First-principles data

Na2LuMoO4(PO4) (space group Ibca), F on O's site, site 16f at 0.04 0.13 0.77, in the growth that favours it most / r²SCAN with HSE06 band edges / defect formation energy at the valence band maximum (q = +1) -2.58 eV / defect formation energy at the valence band maximum (q = 0) 1.39 eV / defect formation energy at the valence band maximum (q = -1) 6.40 eV
BaSn(PO4)2 (space group C2/m), Cl_O, 4i site, fractional coordinates 0.31, 0, 0.88, growth regime where this defect forms most readily / r²SCAN with HSE06 band edges / defect formation energy at the valence band maximum (q = +1) -2.08 eV / defect formation energy at the valence band maximum (q = 0) 2.45 eV / defect formation energy at the valence band maximum (q = -1) 6.46 eV
SrAl2Se4 (space group Cccm), Mg_Al, under the most favorable growth conditions for the defect / r²SCAN+rVV10 with HSE06 band edges / defect formation energy at the valence band maximum (q = +3) 1.80 eV / defect formation energy at the valence band maximum (q = +1) 1.23 eV / defect formation energy at the valence band maximum (q = 0) 1.26 eV / defect formation energy at the valence band maximum (q = -1) 2.04 eV
C13H11ClCuN3 (space group Cmc21), V_H, Wyckoff site 8b, x = 0.1, y = 0.19, z = 0.55, at equilibrium with the host's decomposition phases / r²SCAN+rVV10 with HSE06 band edges (remark: further charges may be stable) / defect formation energy at the valence band maximum (q = -1) 3.24 eV
CuInSeS (space group Cc), Co on Cu's site, in the growth that favours it most / r²SCAN with HSE06 band edges (remark: further charges may be stable) / defect formation energy at the valence band maximum (q = +1) -0.43 eV / defect formation energy at the valence band maximum (q = 0) 0.50 eV
Sr7Hf(BO3)6 (space group R-3), V_B, under the most favorable growth conditions for the defect / r²SCAN with HSE06 band edges (remark: further charges may be stable) / defect formation energy at the valence band maximum (q = +2) 1.19 eV / defect formation energy at the valence band maximum (q = +1) 1.80 eV / defect formation energy at the valence band maximum (q = 0) 3.29 eV / defect formation energy at the valence band maximum (q = -1) 5.66 eV / defect formation energy at the valence band maximum (q = -2) 8.94 eV / defect formation energy at the valence band maximum (q = -3) 12.02 eV
Cd4SeS3 (space group Pmn21), interstitial Se, in the growth that favours it most / r²SCAN+rVV10 with HSE06 band edges / defect formation energy at the valence band maximum (q = +3) 1.47 eV / defect formation energy at the valence band maximum (q = +2) 0.67 eV / defect formation energy at the valence band maximum (q = +1) 0.93 eV / defect formation energy at the valence band maximum (q = 0) 1.54 eV / defect formation energy at the valence band maximum (q = -1) 4.30 eV / defect formation energy at the valence band maximum (q = -2) 6.33 eV
akimotoite (MgSiO3) (space group R-3), Li on Mg's site, in the growth that favours it most / r²SCAN with HSE06 band edges (remark: further charges may be stable) / defect formation energy at the valence band maximum (q = +1) 1.64 eV / defect formation energy at the valence band maximum (q = 0) 1.42 eV / defect formation energy at the valence band maximum (q = -1) 3.09 eV
Al2(CN2)3 (space group R-3c), V_Al, equilibrated with the crystal's decomposition phases / r²SCAN with HSE06 band edges / defect formation energy at the valence band maximum (q = +1) 5.86 eV / defect formation energy at the valence band maximum (q = -2) 8.70 eV / defect formation energy at the valence band maximum (q = -3) 11.26 eV
Cu2CdGeTeS3 (space group Cm), Sb_Ge, under the most favorable growth conditions for the defect / r²SCAN with HSE06 band edges / defect formation energy at the valence band maximum (q = +1) 0.77 eV / defect formation energy at the valence band maximum (q = 0) 1.46 eV / defect formation energy at the valence band maximum (q = -1) 2.49 eV
GaAlO3 (space group R32), Si_Al, under the most favorable growth conditions for the defect / r²SCAN with HSE06 band edges / defect formation energy at the valence band maximum (q = +1) -2.66 eV / defect formation energy at the valence band maximum (q = 0) 3.33 eV / defect formation energy at the valence band maximum (q = -1) 10.11 eV
As2Se3 (space group Pnma), As_Se, Wyckoff position 4c at (0.21, 0.25, 0.31), growth conditions giving the defect its lowest formation energy / r²SCAN+rVV10 with HSE06 band edges (remark: The perfect crystal gains by a distortion that a defect or a carrier set off in another calculation, so it is probably unstable at 0 K, and these numbers are for the undistorted form) / defect formation energy at the valence band maximum (q = 0) 1.24 eV / defect formation energy at the valence band maximum (q = -1) 1.25 eV
MgTe2O5 (space group Pbcn), Mg_Te, under the most favorable growth conditions for the defect / r²SCAN with HSE06 band edges (remark: further charges may be stable) / defect formation energy at the valence band maximum (q = -1) 3.39 eV / defect formation energy at the valence band maximum (q = -2) 4.86 eV
AgZnGaS3 (space group Cm), V_Ag, under the most favorable growth conditions for the defect / r²SCAN with HSE06 band edges (remark: further charges may be stable) / defect formation energy at the valence band maximum (q = +1) 1.08 eV / defect formation energy at the valence band maximum (q = -1) 1.06 eV
diamond cubic Si (space group Fd-3m), interstitial Pt, in the growth that favours it most / r²SCAN with HSE06 band edges (remark: further charges may be stable) / defect formation energy at the valence band maximum (q = +3) 3.31 eV / defect formation energy at the valence band maximum (q = +2) 2.63 eV / defect formation energy at the valence band maximum (q = +1) 2.53 eV / defect formation energy at the valence band maximum (q = 0) 2.49 eV / defect formation energy at the valence band maximum (q = -1) 3.99 eV
Zn3InGaO6 (space group R3m), V_In, under the most favorable growth conditions for the defect / r²SCAN with HSE06 band edges / defect formation energy at the valence band maximum (q = 0) 6.78 eV / defect formation energy at the valence band maximum (q = -3) 11.17 eV
RuAsSe (space group P21), N_Se, under growth conditions most conducive to the defect, on the 2a site at (0.16, 0.37, 0.57) / r²SCAN with HSE06 band edges (remark: further charges may be stable) / defect formation energy at the valence band maximum (q = -1) 4.01 eV
KSi2P3 (space group C2/c), Si_P, Wyckoff position 8f (0.13, 0.19, 0.32), at the chemical potential limit most favorable to the defect / r²SCAN with HSE06 band edges / defect formation energy at the valence band maximum (q = +1) 0.94 eV / defect formation energy at the valence band maximum (q = 0) 1.26 eV / defect formation energy at the valence band maximum (q = -1) 2.29 eV
Sr2ZnO3 (space group Pnma), Cl on O's site, site 4c at 0.02 0.25 0.4, in the growth that favours it most / r²SCAN with HSE06 band edges / defect formation energy at the valence band maximum (q = +1) -1.12 eV / defect formation energy at the valence band maximum (q = 0) 3.15 eV / defect formation energy at the valence band maximum (q = -1) 7.93 eV
monoclinic Dy2O3 (space group C2/m), Mg on Dy's site, site 4i at 0.47 0 0.19, in the growth that favours it most / r²SCAN with HSE06 band edges / defect formation energy at the valence band maximum (q = +1) 1.74 eV / defect formation energy at the valence band maximum (q = 0) 1.76 eV / defect formation energy at the valence band maximum (q = -1) 2.72 eV
Ga2TeSe4 (space group I4/m), V_Ga, under the most favorable growth conditions for the defect / r²SCAN+rVV10 with HSE06 band edges (remark: further charges may be stable) / defect formation energy at the valence band maximum (q = +3) 2.53 eV / defect formation energy at the valence band maximum (q = +1) 1.99 eV / defect formation energy at the valence band maximum (q = 0) 2.14 eV / defect formation energy at the valence band maximum (q = -1) 2.41 eV / defect formation energy at the valence band maximum (q = -2) 2.93 eV
chalcopyrite AgInTe2, V_In, under the most favorable growth conditions for the defect / r²SCAN+rVV10 with HSE06 band edges (remark: further charges may be stable) / defect formation energy at the valence band maximum (q = +1) 2.23 eV / defect formation energy at the valence band maximum (q = 0) 2.10 eV / defect formation energy at the valence band maximum (q = -1) 2.13 eV / defect formation energy at the valence band maximum (q = -2) 2.81 eV / defect formation energy at the valence band maximum (q = -3) 3.43 eV
MgCd4Te5 (space group R3m), Cd_Mg, under the most favorable growth conditions for the defect / r²SCAN+rVV10 with HSE06 band edges / defect formation energy at the valence band maximum (q = 0) 0.00 eV
Ca3Si8P14 (space group P21/c), V_Ca, Wyckoff position 4e (0.33, 0.15, 0.83), at the chemical potential limit most favorable to the defect / r²SCAN with HSE06 band edges (remark: further charges may be stable) / defect formation energy at the valence band maximum (q = 0) 2.22 eV / defect formation energy at the valence band maximum (q = -1) 2.33 eV / defect formation energy at the valence band maximum (q = -2) 2.85 eV
inverse perovskite Ca3SnO, H_i, under the most favorable growth conditions for the defect / r²SCAN with HSE06 band edges / defect formation energy at the valence band maximum (q = +1) 1.32 eV / defect formation energy at the valence band maximum (q = 0) 1.56 eV / defect formation energy at the valence band maximum (q = -1) 1.85 eV
defect chalcopyrite ZnAl2Te4, V_Zn, under the most favorable growth conditions for the defect / r²SCAN+rVV10 with HSE06 band edges (remark: further charges may be stable) / defect formation energy at the valence band maximum (q = -1) 1.84 eV / defect formation energy at the valence band maximum (q = -2) 2.82 eV
Dion–Jacobson layered perovskite CsBa2Ta3O10, V_Ba, under the most favorable growth conditions for the defect / r²SCAN with HSE06 band edges / defect formation energy at the valence band maximum (q = +1) 2.74 eV / defect formation energy at the valence band maximum (q = -2) 5.52 eV
KH3Se2O8 (space group P21/c), V_H, Wyckoff position 4e at (0.23, 0.57, 0.5), chemical potentials fixed by the host's decomposition products / r²SCAN with HSE06 band edges / defect formation energy at the valence band maximum (q = +1) -0.48 eV / defect formation energy at the valence band maximum (q = 0) 1.47 eV / defect formation energy at the valence band maximum (q = -1) 3.10 eV
rocksalt MgSe, O_Se, under the most favorable growth conditions for the defect / r²SCAN with HSE06 band edges / defect formation energy at the valence band maximum (q = +2) 2.16 eV / defect formation energy at the valence band maximum (q = 0) 1.71 eV / defect formation energy at the valence band maximum (q = -1) 4.89 eV
BaMg2Bi2 (space group P-3m1), Bi_i, under the most favorable growth conditions for the defect / r²SCAN+rVV10 with HSE06 band edges (remark: further charges may be stable) / defect formation energy at the valence band maximum (q = +3) 1.04 eV / defect formation energy at the valence band maximum (q = +2) 1.18 eV / defect formation energy at the valence band maximum (q = +1) 1.53 eV / defect formation energy at the valence band maximum (q = 0) 2.27 eV / defect formation energy at the valence band maximum (q = -1) 3.24 eV / defect formation energy at the valence band maximum (q = -2) 4.42 eV
YAl3N4 (space group Cm), Ni_i, under the most favorable growth conditions for the defect / r²SCAN with HSE06 band edges (remark: further charges may be stable) / defect formation energy at the valence band maximum (q = +4) -1.22 eV / defect formation energy at the valence band maximum (q = +3) -1.45 eV / defect formation energy at the valence band maximum (q = +2) -1.06 eV / defect formation energy at the valence band maximum (q = +1) 0.19 eV / defect formation energy at the valence band maximum (q = 0) 1.92 eV
In7AlP8 (space group F-43m), V_P, Wyckoff position 16e (0.88, 0.88, 0.88), at the chemical potential limit most favorable to the defect / r²SCAN+rVV10 with HSE06 band edges / defect formation energy at the valence band maximum (q = -3) 6.93 eV